compound; space group; system; theory; remark; result
HfTaSe2Te2; C2/m; sheet, 1 layer; rVV10; -; cleavage energy Ecl 0.4 J m⁻²
Y2Hf2O5Se2; I4/mmm; magnesium incorporated on the yttrium sublattice; DD-RSH-CAM; further charges may be stable; "acceptor level (0/1-) above Ev 0.04 eV; acceptor level (0/1-) below Ec 3.57 eV"
Ti2Ni2Sn; P42/mnm; -; DFT-r2SCAN; -; "percent change in lattice parameter a per 1% change in volume 0.32; percent c-axis strain at 1% volumetric strain 0.36"
Ni3B7O13Cl; F-43c; -; r2SCAN+U; -; total magnetic moment per atom 0.0 μ_B/atom
potassium aluminate (KAlO2); P63/mmc; -; r2SCAN+D3(BJ)-ATM; -; total (electronic + ionic) dielectric constant 9
La2Al3Si; Pmm2; -; DFT-r2SCAN; -; bulk modulus 72 GPa
Fe2CoPt5Ni2; P2/m; neutral platinum vacancy (next to 6 Fe, 2 Ni and 4 Pt), pure-element reservoirs, 40-atom supercell; MACE-MPA-0 (machine-learned potential); -; energy of formation 1.9 eV
ScNiNO; Pmmm; -; DFT-PBEsol; -; "cell length a 3.086 Å; lattice parameter b 3.088 Å; cell length c 4.185 Å; density 5.566 g/cm³; ⟨dNN⟩ 2.092 Å"
Ni3Si; Pm-3m; (221) surface, no spin; DFT-r2SCAN; -; surface energy per unit area 2.4 J m⁻²
Fm-3m SrS(100) on R-3c GaBO3(10-11); -; -; r2SCAN+rVV10 with HSE06 band edges; -; "VBO (SrS − GaBO3) 2.29 eV; CBO (SrS − GaBO3) -0.597 eV"
Mg3Cu4Ga2; C2/m; -; DFT-r2SCAN; -; "optical absorption per unit volume of a small spherical particle in water between 400 and 700 nm 19 μm²/μm³; optical absorption per unit volume of a small spherical particle in water between 700 and 1350 nm 2.7 μm²/μm³"
WRu7; P-6m2; -; DFT-r2SCAN; -; "free-carrier plasma frequency 6.0 eV; rms Fermi velocity 0.47 ×10⁶ m/s; ħω_ln 23 meV; coupling-weighted RMS phonon energy 24 meV; EPC constant λ × second moment of the phonon energy ⟨ω²⟩ 300 meV²; phonon energy at which the cumulative electron-phonon coupling λ(ω) reaches half its total 23 meV"
MnTa2NbS8; Pmm2; -; r2SCAN+rVV10; -; "modulus of rigidity 27.3 GPa; elastic modulus 69.3 GPa; Poisson's ratio 0.27; density 5.55 g/cm³; bulk modulus B 38.3 GPa; elastic anisotropy index Aᵁ 7.6"
hexagonal BN (0001)/single-layer WSe2 interface; -; -; r2SCAN+rVV10; this method missed its lab check; "bulk static dielectric constant of the film material along the film normal 3.34; bulk ε∞ of the film material along the surface normal 2.77"
Ba3SrMo2O9; P-3m1; -; r2SCAN+U; -; "m*_DOS (electrons) 2.1 m_e; electron effective density of states (Nc) at 300 K 7.4e+19 per cm³; energy distance to the next-lowest conduction band with the same spin orientation 0.00 eV; mh 5.8 m_e; mdh* 12 m_e; valence-band effective DOS at 300 K 1e+21 per cm³"
hexagonal Pr (0001)/cubic BP (111)B interface; -; -; r2SCAN+rVV10; this method failed a lab check: work of separation; interfacial work of separation 3.24 J m⁻²
Y5Sn3P; P63/mcm; -; DFT-r2SCAN; -; "real relative permittivity (n² − k²) at 633 nm 8.2; absorptive part ε2 of the complex permittivity for 633 nm light 20"
LaNi4In; Cmmm; -; DFT-r2SCAN; -; "optical absorption per unit volume of a small spherical particle in water between 400 and 700 nm 20 μm²/μm³; optical absorption per unit volume of a small spherical particle in water between 700 and 1350 nm 4.6 μm²/μm³"
La2PdAl6Si4; R-3m; -; DFT-r2SCAN; -; "real relative permittivity (n² − k²) at 633 nm 6.9; absorptive part ε2 of the complex permittivity for 633 nm light 22"
Im-3m Nb(100) on R-3m NaHF2(01-12); -; -; r2SCAN+rVV10 with HSE06 band edges; this method failed a lab check: a barrier's change between two metals on one substrate; "electron barrier height 1.32 eV; hole barrier height 8.09 eV"
La3ZnIn; Cmcm; -; DFT-r2SCAN; -; "occupation n_5s per In atom 1.2; normalized first moment of the occupied In 5s projected density of states about EF -5.41 eV; occupation n_5p per In atom 2.2; normalized first moment of the occupied In 5p projected density of states about EF -1.39 eV"
KNa3Cu2As2; Pm; -; DFT-r2SCAN; -; energy offset between the first and second valence bands 0.01 eV
Tl2SbSe3; C2/m; -; r2SCAN+rVV10; -; "dNN(Sb–Se) 2.89 Å; dNN(Tl–Se) 2.89 Å"
Ta3W; Cmmm; -; DFT-r2SCAN; metallic, and in good metals electrons carry most of the heat; "electronic heat conductivity λe at 300 K by the Wiedemann–Franz–Lorenz law 53 W/(m K); Pugh ratio (K/G) 3.40; longitudinal speed of sound 4.25 km s⁻¹; transverse sound velocity 1.95 km s⁻¹; average sound velocity 2.20 km s⁻¹; Debye temp. 253 K; κ_min 0.68 W/(m K)"